Simulation summary

When Fe2P-type barium diiodide is calculated with r2SCAN+rVV10, the band gap pressure coefficient is -92.9 meV/GPa, the calculated slope of Eg versus the natural logarithm of volume is 2.42 eV, the calculated volume deformation potential of the minimum direct band gap is 2.42 eV and the hydrostatic bulk modulus is 26.1 GPa.

When Ca2FeAl2HSi4BO16 (P-1) is calculated with r2SCAN+U, the band gap pressure coefficient is 0.5 meV/GPa, the calculated slope of Eg versus the natural logarithm of volume is -0.06 eV, the calculated volume deformation potential of the minimum direct band gap is -0.10 eV, the d ln M/d ln V is -0.01 and the hydrostatic bulk modulus is 123 GPa.

We ran r2SCAN+rVV10 on zinc gallium telluride (Zn3Ga2Te6) (C2, No. 5) and found that its band gap pressure coefficient is 13.4 meV/GPa, its calculated slope of Eg versus the natural logarithm of volume is -0.55 eV, its calculated volume deformation potential of the minimum direct band gap is -2.02 eV and its hydrostatic bulk modulus is 41.3 GPa.

We ran r2SCAN+rVV10 on In5Se5Br (Pmn21) and found that its band gap pressure coefficient is -105 meV/GPa, its calculated slope of Eg versus the natural logarithm of volume is 3.72 eV, its calculated volume deformation potential of the minimum direct band gap is 2.25 eV and its hydrostatic bulk modulus is 35.4 GPa.